DFT results

MnFeSi2 (space group P2_1) by r²SCAN => total magnetic moment 3.0 μB per formula unit
HfVS2Se2 (space group C2/m) by HSE (remark: another spin order may be lower) => total magnetic moment 1.07 μB per formula unit
Ca3La2N3 (space group I4/mmm) by HSE => total magnetic moment 0.00 μB per formula unit
ScCoCuAl (space group F-43m) by r²SCAN => total magnetic moment 0.00 μB per formula unit
Li2AuSb (space group F-43m) by GGA-PBE => total magnetic moment 0.00 μB per formula unit
Pb2LaIrO6 (space group R-3) by HSEsol (remark: another spin order may be lower) => total magnetic moment 2.00 μB per formula unit
cubic Laves phase LaRu2 by RPBE => total magnetic moment 0.00 μB per formula unit
CaCu5-type YNi5 by LDA => total magnetic moment 0.00 μB per formula unit
MnFe4Pd2Ni3 (space group P4mm) by r²SCAN (remark: another spin order may be lower) => total magnetic moment 18.79 μB per formula unit
Rb2MgH4 (space group Pnma) by r²SCAN => total magnetic moment 0.00 μB per formula unit
Co4Al3Si (space group P4/mmm) by LDA => total magnetic moment 0.71 μB per formula unit
CoNiGa2 (space group P4/mmm) by optB88-vdW => total magnetic moment 0.65 μB per formula unit
Mn3WP2As2 (space group Pm) by LDA (remark: another spin order may be lower) => total magnetic moment 4.99 μB per formula unit
Ag2GaSe2I (space group Cc) by r²SCAN+rVV10 => total magnetic moment 0.00 μB per formula unit
PtInSn (space group F-43m) by r²SCAN => total magnetic moment 0.00 μB per formula unit
Fe2Pd9Ag (space group P4/mmm) by r²SCAN => total magnetic moment 9.59 μB per formula unit
Ba2CrVO6 (space group Fm-3m) by PBE+U => total magnetic moment 0.00 μB per formula unit
CuMg2InW4O16 (space group C2) by HSE => total magnetic moment 0.00 μB per formula unit
MgCuIn (space group Pnma) by r²SCAN => total magnetic moment 0.00 μB per formula unit
Ni2FeF7 (space group C2/c) by r²SCAN+U => total magnetic moment 0.00 μB per formula unit
UCuP2 (space group I4/mmm) by v2-sregTM => total magnetic moment 1.91 μB per formula unit
Cs3NbF8 (space group I-42m) by r²SCAN => total magnetic moment 0.00 μB per formula unit
RhCo (space group R-3m) by r²SCAN (remark: another spin order may be lower) => total magnetic moment 2.85 μB per formula unit
CaNiSb (space group P4/nmm) by r²SCAN+rVV10 => total magnetic moment 0.00 μB per formula unit